First-principles data

rubidium tetrathiotungstate [Pnma, orthorhombic] was studied in r2SCAN+rVV10, where its EFG V_zz (W) equals 2.80 ×10²¹ V/m² and its (V_xx − V_yy)/V_zz at the W site equals 0.50. BeHfTe [Cmcm, orthorhombic] was studied in optB86b-vdW, where its D_calc equals 8.79 g/cm^3, its ΔE vs. competing phases equals -45 meV per atom and its density of states at the Fermi energy equals 0.23 per eV per atom. Cs3Li2PuBr9 [P-3m1, trigonal] was studied in r2SCAN+U, where its theoretical band gap equals 0.70 eV. A neutral vacant S site in Mg2CdZnS4 [I-42m, tetragonal] (S-rich growth conditions) was studied in r2SCAN, where its formation energy before geometry optimization equals 4.53 eV and its ΔM_tot equals 0.0 μ_B. Within r2SCAN, CeCoSi2 [Cmcm, orthorhombic] is found to have a density of states at the Fermi energy of 0.80 per eV per atom. CaLa2GeN [P4/mmm, tetragonal] was studied in r2SCAN, where its plasma frequency ω_p equals 3.35 eV, its square root of the mean-square Fermi velocity equals 4.89 ×10⁵ m/s, its ρ_0 × λ equals 22.0 ×10⁻¹⁶ Ω m², its ω_p,min equals 3.18 eV, its ω_p,max equals 3.43 eV and its ρλ along the most favorable axis equals 20.8 ×10⁻¹⁶ Ω m². MgFeNi2C [P4/mmm, tetragonal] was studied in r2SCAN, where its atomic volume equals 11.1 Å³ per atom. Cs2CuI8 [P-1] was studied in r2SCAN+rVV10, where its heat of formation equals -0.71 eV/atom. Y5Si2B8 [P4/mbm] was studied in r2SCAN, where its imaginary part of the interband dielectric function at 3 eV equals 12 and its imaginary part of the interband dielectric function at 5 eV equals 8.4. Within r2SCAN, Hf2ZrNi2Pd2Sb4 [Pm, monoclinic] is found to have a density of states at the Fermi energy of 0.25 per eV per atom. Ba3In2Ge4 [C2/m, monoclinic] was studied in r2SCAN, where its unscreened Drude plasma frequency ħω_p equals 3.30 eV, its smallest eigenvalue of the unscreened plasma frequency tensor equals 2.85 eV, its lowest plasmon energy equals 10.81 eV, its percentage of solar radiation absorbed by an opaque slab equals 57 %, its T_vis of a 10 nm film equals 31 % and its hyperbolic window width equals 0.00 eV. C21H15BrN2S [P-1, triclinic] was studied in r2SCAN+rVV10, where its E_hull equals 246 meV per atom, its cohesive energy (E_coh) equals 5.23 eV/atom and its D_calc equals 1.62 g/cm^3. Within r2SCAN+rVV10, Pm-3m SrTl(100) on C2/m Sc2Si2O7(110) (remark: this method failed a lab check: work of separation) is found to have an interface separation energy of 0.746 J/m2. Within DD-RSH-CAM, an In-on-S antisite in YIn3S6 [P21/m, monoclinic] (Wyckoff 2e, x = 0.1, y = 0.25, z = 0.45) (remark: further charges may be stable; From another starting structure this defect rearranged the whole cell, so a lower form exists, its energies are upper limits, and its levels may be wrong) is found to have a (3+/+) charge transition level above the VBM of 1.63 eV, a (3+/+) charge transition level below the CBM of 0.53 eV, a (+/0) charge transition level above the VBM of 1.75 eV, a (+/0) charge transition level below the CBM of 0.41 eV, a (0/-) charge transition level above the VBM of 1.84 eV and a (0/-) charge transition level below the CBM of 0.32 eV. Ag4Ge2Te5 [R-3m, rhombohedral] was studied in r2SCAN+rVV10, where its mean Ag Bader volume equals 22.7 Å^3, its mean Ge Bader volume equals 19.8 Å^3 and its mean Te Bader volume equals 33.2 Å^3. HgVSbCl6 [P312, trigonal] was studied in r2SCAN+U+rVV10, where its conduction-band effective mass equals 6.10 m_e. Within r2SCAN, intrinsic part, bands filled at 300 K, Ta9RhSb2 [P-3c1, trigonal] is found to have an intrinsic spin Hall conductivity calculated with r²SCAN of -948 ħ/e S/cm and a σ_SH (r2SCAN, spin ∥ spin current) of 222 ħ/e S/cm. EuGa [C2/m, monoclinic] was studied in r2SCAN (remark: metallic, and in good metals electrons carry most of the heat), where its B/G equals 1.85, its longitudinal sound velocity equals 3.01 km s⁻¹, its v_t equals 1.69 km s⁻¹, its mean sound speed equals 1.88 km s⁻¹, its Debye temperature (Θ_D) equals 189 K and its theoretical minimum κ_L equals 0.41 W m⁻¹ K⁻¹. Within r2SCAN, Sc4HfGa5 [P4/mmm, tetragonal] is found to have a molecular-field ordering temperature of 211 K, a Curie-Weiss temperature θ_CW of 177 K and a spin-wave bandwidth of 815 meV. PdPtZnIn [F-43m, cubic] was studied in r2SCAN, where its DOS at E_F with SOC equals 0.36 per eV per atom. SrPtP2 [Cmcm, orthorhombic] was studied in r2SCAN, where its ρλ along the worst axis equals 60.9 ×10⁻¹⁶ Ω m². Within HSE06, Ba2MgSbO6 [R-3m, rhombohedral] is found to have a magnitude of the largest O magnetic moment within atomic spheres of 0.21 μ_B. LiMg7Fe8Ge8 [P4mm, tetragonal] was studied in r2SCAN, where its incompressibility equals 71 GPa. Within LAK, C3N [Cmmm, orthorhombic] (remark: doubtful: it includes the strain energy of another functional's geometry) is found to have a heat of formation of -0.12 eV/atom.